Computed values

| compound | space group | method | result |
|---|---|---|---|
| Li6NCl3 | I4/m, #87 | PBEsol+D3(BJ) | unit cell volume (Z = 2) 286.2 Å³ |
| Na2MgPb | P63/mmc, #194 | r²SCAN+rVV10 | unit cell volume (8 atoms) 222.9 Å³ |
| MnIn30HfO48 | R-3, #148 | r²SCAN | unit cell volume (hexagonal axes) 3137 Å³; number of atoms in the cell 240 |
| Hf3VSi2 | Cmmm, #65 | MACE-MPA-0 (machine-learned potential) | unit cell volume (12 atoms) 207.9 Å³ |
| AgZn2GaS4 | I-42m, #121 | r²SCAN | unit cell volume (16 atoms) 328.0 Å³ |
| Na2Pd3Se4 | Fmmm, #69 | r²SCAN | unit cell volume 827.2 Å³; number of formula units Z 4 |
| gray arsenic | R-3m, #166 | r²SCAN+D3(BJ) | unit cell volume (hexagonal axes) 129.0 Å³; number of atoms in the cell 6 |
| InMoN2 | P-6m2 | r²SCAN | unit cell volume (Z = 1) 51.48 Å³ |
| nchwaningite (Mn2SiO3(OH)2·H2O) | - | r²SCAN+U+rVV10 | unit cell volume 484.1 Å³; number of atoms in the cell 52 |
| B4PAsSb2 | R3m | HSE06 | unit cell volume (hexagonal axes, 24 atoms) 364.5 Å³ |
| MnCoPtAl | F-43m, #216 | PBEsol | unit cell volume 206.6 Å³; number of formula units Z 4 |
| CoGaAlO4 | P41 | r²SCAN+U | unit cell volume 274.4 Å³; number of atoms in the cell 28 |
| Zn3SnSe5 | P63/mmc, #194 | r²SCAN+rVV10 | unit cell volume 436.1 Å³; number of formula units Z 2 |
| Ni2Al | Pnma, #62 | r²SCAN | unit cell volume (Z = 4) 134.6 Å³; volume per atom 11.22 Å³ |
| LaC6 | P63/mmc, #194 | r²SCAN | unit cell volume 155.8 Å³; number of formula units Z 2 |
| B2PSb | R3m, #160 | BEEF-vdW | unit cell volume (hexagonal axes, Z = 6) 362.1 Å³ |